DFT results

Crystal	Symmetry	measured	Theory	Result
CdBaSb	#12	-	r²SCAN+rVV10 shifted to the HSE06 gap	refractive index at 589 nm (at 16° from c) 3.93; refractive index at 589 nm (along b) 5.07; refractive index at 589 nm (at 25° from a) 5.17
Ga2NiSe4	#164	-	r²SCAN+rVV10 shifted to the HSE06 gap	refractive index at 589 nm (across c) 3.65; refractive index at 589 nm (along c) 3.25
MoNpCa2O6	#14	-	r²SCAN+U shifted to the HSE06 gap	refractive index at 589 nm (along b) 3.00; refractive index at 589 nm (at 11° from a) 3.12; refractive index at 589 nm (at 46° from c) 3.13
PuBe2RbF8	#155	-	r²SCAN shifted to the HSE06 gap	refractive index at 589 nm (across c) 1.42; refractive index at 589 nm (along c) 1.43
VIrP	Pnma	-	r²SCAN shifted to the HSE06 gap	refractive index at 589 nm (along a) 4.55; refractive index at 589 nm (along b) 5.04; refractive index at 589 nm (along c) 5.57
NaGeNbO5	#14	-	r²SCAN shifted to the HSE06 gap	refractive index at 589 nm (nearly perpendicular to the bc plane) 1.92; refractive index at 589 nm (along b) 1.92; refractive index at 589 nm (at 8° from c) 2.01
NpMg2LiO6	#146	-	r²SCAN shifted to the HSE06 gap+SOC	refractive index at 589 nm (across c) 2.15; refractive index at 589 nm (along c) 2.10
NpLi5N4	#71	-	r²SCAN shifted to the HSE06 gap	refractive index at 589 nm (along a) 3.68; refractive index at 589 nm (along b) 2.63; refractive index at 589 nm (along c) 2.95
Pd3FeKO8	#8	-	r²SCAN shifted to the HSE06 gap	refractive index at 589 nm (at 23° from c) 3.27; refractive index at 589 nm (at 11° from b) 3.42; refractive index at 589 nm (at 64° from a) 3.67
HfHo2Cs2Te6	#12	-	r²SCAN+rVV10 shifted to the HSE06 gap	refractive index at 589 nm (perpendicular to the ab plane) 2.69; refractive index at 589 nm (along a) 3.43; refractive index at 589 nm (along b) 3.50
Rb2Sc2NpSe6	C2/m	-	r²SCAN+rVV10 shifted to the HSE06 gap	refractive index at 589 nm (perpendicular to the ab plane) 2.29; refractive index at 589 nm (at 3° from b) 2.64; refractive index at 589 nm (at 3° from a) 2.65
V2BrCl3	#12	-	r²SCAN+U+rVV10 shifted to the HSE06 gap	refractive index at 589 nm (perpendicular to the bc plane) 1.87; refractive index at 589 nm (along b) 1.95; refractive index at 589 nm (along c) 1.95
CrCuF6	#148	-	r²SCAN+U shifted to the HSE06 gap	refractive index at 589 nm (across c) 2.30; refractive index at 589 nm (along c) 2.51
dizinc titanate	#12	Zn2TiO4 (Fd-3m): refractive index = 2.17 (at 589 nm)	r²SCAN shifted to the HSE06 gap	refractive index at 589 nm (along a) 2.13; refractive index at 589 nm (along b) 2.21; refractive index at 589 nm (perpendicular to the ab plane) 2.22